SrHgPaCl6 [P-31c] by hybrid DFT (HSE06) -> computed minimum direct band gap 3.10 eV